tin selenohypodiphosphate in P2₁/c, monoclinic by r2SCAN+rVV10 -> mean vibrational wavenumber of the Sn sublattice 68 cm⁻¹, mean vibrational wavenumber of the P sublattice 371 cm⁻¹, mean vibrational wavenumber of the Se sublattice 129 cm⁻¹
K2Zr2O5 in Pnna by G0W0 with the Bethe-Salpeter equation (from r2SCAN) -> calculated optical band gap (G0W0-BSE) 5.18 eV, lowest direct exciton energy (G0W0+BSE) 5.19 eV, calculated excitonic binding energy entering the optical bandgap 1.16 eV
RbK2AgO2 in Pnnm by r2SCAN meta-GGA -> first-order pressure coefficient of the electronic gap 128 meV/GPa, calculated band gap volume deformation potential -3.09 eV, calculated rate of change of the minimum vertical gap with the natural logarithm of volume -3.68 eV, bulk modulus 24.1 GPa
C₁₄H₁₆ClNO₂ in P2₁, monoclinic by r2SCAN+rVV10 shifted to the HSE06 gap -> n(0) 1.70, electronic contribution to the dielectric constant 2.87, refractive index at a wavelength of 589 nm 1.72, double refraction at long wavelengths 0.130, optical anisotropy Δn (589 nm) 0.146, νd 34